Simulation summary

Within PBEsol+DMFT, CaCu3O4 in Cmmm (-1% uniaxial strain along [010]) is found to have an electronic heat capacity coefficient γ of 25.400 mJ/(mol K²).

Within PET-OMAD-S (machine-learned potential), HfAlC2 in P4/mmm is found to have an entropy at 298.15 K of 77.92 J/(mol K).

Within DFT-r2SCAN, Pd12PtIn3 in P4/mmm is found to have an energy above hull of 23 meV/atom, a cohesive energy of 4.25 eV/atom, a states at Fermi level of 0.94 per eV per atom, an unenhanced Sommerfeld coefficient of 35.4 mJ/(mol K²), a density of 12.01 g/cm³ and a formation energy with spin-orbit coupling of -0.367 eV/atom.

MoCr2C in Cmcm was studied in PBEsol+DMFT, where its electronic heat capacity coefficient γ equals 7.568 mJ/(mol K²).

Within DFT-r2SCAN, SrCaAuP in F-43m is found to have a lowest optical phonon at the zone centre (negative if imaginary) of 80.25 cm⁻¹, a mean linear thermal expansion coefficient at 300 K of 18.03 10⁻⁶/K, a mean Grüneisen parameter at 300 K of 1.789, a heat capacity at constant pressure at 300 K of 99.32 J/(mol K) and an entropy at 298.15 K of 169.88 J/(mol K).

Mo2SiGe in Pmmm was studied in PBEsol+DMFT, where its electronic heat capacity coefficient γ equals 8.808 mJ/(mol K²).

Within DFT-r2SCAN, LaSc in P4/mmm is found to have an energy above hull of 70 meV/atom, a cohesive energy of 3.91 eV/atom, a states at Fermi level of 1.11 per eV per atom, an unenhanced Sommerfeld coefficient of 5.24 mJ/(mol K²) and a density of 4.95 g/cm³.

Within DFT-r2SCAN, AgAlS2 in Pna2_1 is found to have an isochoric heat capacity (50 K) of 27.6 J/(mol K), an isochoric heat capacity (100 K) of 50.4 J/(mol K), an isochoric heat capacity (200 K) of 76.8 J/(mol K), an isochoric heat capacity (298 K) of 87.6 J/(mol K), an isochoric heat capacity (600 K) of 96.4 J/(mol K) and an isochoric heat capacity (1000 K) of 98.4 J/(mol K).

Within DFT-r2SCAN, CaPtGe in Imm2 is found to have an energy above hull of 0.0 meV/atom, a cohesive energy of 4.86 eV/atom, a states at Fermi level of 0.33 per eV per atom, an unenhanced Sommerfeld coefficient of 2.34 mJ/(mol K²), a density of 8.61 g/cm³ and a formation energy with spin-orbit coupling of -0.956 eV/atom.

Within DFT-r2SCAN, Ni8GaSb2 in C2/m is found to have an energy above hull of 105 meV/atom, a cohesive energy of 4.19 eV/atom, a states at Fermi level of 0.75 per eV per atom, an unenhanced Sommerfeld coefficient of 19.4 mJ/(mol K²), a density of 9.34 g/cm³ and a formation energy with spin-orbit coupling of -0.087 eV/atom.

MgBeSe2 in Cm was studied in DFT-PBEsol, where its lowest optical phonon at the zone centre (negative if imaginary) equals 55.34 cm⁻¹, its mean electronic relative permittivity equals 5.517, its mean linear thermal expansion coefficient at 300 K equals 5.858 10⁻⁶/K, its mean Grüneisen parameter at 300 K equals 0.628, its heat capacity at constant pressure at 300 K equals 86.80 J/(mol K) and its entropy at 298.15 K equals 112.68 J/(mol K).

ScZrRuCu in P4mm was studied in DFT-r2SCAN, where its energy above hull equals 48 meV/atom, its cohesive energy equals 5.42 eV/atom, its states at Fermi level equals 0.68 per eV per atom, its unenhanced Sommerfeld coefficient equals 6.40 mJ/(mol K²) and its density equals 7.30 g/cm³.

SrLaMgRuO6 in Pc was studied in r2SCAN, quasi-harmonic to first order, at constant pressure, with the electrons' part, if any, where its heat capacity at constant pressure at 300 K by r2SCAN equals 200 J/(mol K).

Ba6P2SBr2 in C2/m was studied in r2SCAN+rVV10, where its energy above hull equals 26 meV/atom, its cohesive energy equals 4.17 eV/atom, its states at Fermi level equals 0.43 per eV per atom, its unenhanced Sommerfeld coefficient equals 11.2 mJ/(mol K²) and its density equals 4.21 g/cm³.

Within PBEsol+DMFT, Ni2PtPd in P4/mmm is found to have an electronic heat capacity coefficient γ of 39.016 mJ/(mol K²).

BaSrRhCu in R3m was studied in r2SCAN+rVV10, where its energy above hull equals 0.0 meV/atom, its cohesive energy equals 3.71 eV/atom, its states at Fermi level equals 0.41 per eV per atom, its unenhanced Sommerfeld coefficient equals 3.84 mJ/(mol K²) and its density equals 5.02 g/cm³.

Ti4Sn2CN in P-3m1 was studied in DFT-r2SCAN, where its energy above hull equals 5 meV/atom, its cohesive energy equals 5.69 eV/atom, its states at Fermi level equals 0.58 per eV per atom, its unenhanced Sommerfeld coefficient equals 10.88 mJ/(mol K²), its density equals 6.44 g/cm³ and its formation energy with spin-orbit coupling equals -0.980 eV/atom.

YCo4B4 in P42/nmc was studied in DFT-r2SCAN, where its vibrational entropy (50 K) equals 6.3 J/(mol K), its vibrational entropy (100 K) equals 34.2 J/(mol K), its vibrational entropy (200 K) equals 105.3 J/(mol K), its vibrational entropy (298 K) equals 167.4 J/(mol K), its vibrational entropy (600 K) equals 303.3 J/(mol K) and its vibrational entropy (1000 K) equals 412.2 J/(mol K).

Within DFT-r2SCAN, Ta2Ru5AlB2 in P4/mbm is found to have an energy above hull of 0.0 meV/atom, a cohesive energy of 6.99 eV/atom, a states at Fermi level of 0.38 per eV per atom, an unenhanced Sommerfeld coefficient of 8.9 mJ/(mol K²), a density of 11.98 g/cm³ and a formation energy with spin-orbit coupling of -0.656 eV/atom.

Within DFT-r2SCAN, Hf3RhC in Cmcm is found to have an energy above hull of 34 meV/atom, a cohesive energy of 7.24 eV/atom, a states at Fermi level of 0.91 per eV per atom, an unenhanced Sommerfeld coefficient of 10.75 mJ/(mol K²), a density of 12.94 g/cm³ and a formation energy with spin-orbit coupling of -0.816 eV/atom.

Within r2SCAN, harmonic, at constant volume, LiMnHfSe4 in Imma is found to have a harmonic heat capacity at 298 K by r2SCAN of 163.8 J/(mol K).

Within DFT-r2SCAN, Rb3Cu2InF9 in C2/m is found to have an energy above hull of 36 meV/atom, a cohesive energy of 3.89 eV/atom, a states at Fermi level of 0.09 per eV per atom, an unenhanced Sommerfeld coefficient of 3.1 mJ/(mol K²) and a density of 4.88 g/cm³.

Within PBEsol+DMFT, a (101) slab of W3MoCr2 in P4/mmm (11.6-Å-thick slab) is found to have an electronic heat capacity coefficient γ of 20.328 mJ/(mol K²).

Ba3In6Sn5 in Pmmn was studied in DFT-r2SCAN, where its energy above hull equals 49 meV/atom, its cohesive energy equals 3.08 eV/atom, its states at Fermi level equals 0.31 per eV per atom, its unenhanced Sommerfeld coefficient equals 10.2 mJ/(mol K²), its density equals 6.33 g/cm³ and its formation energy with spin-orbit coupling equals -0.452 eV/atom.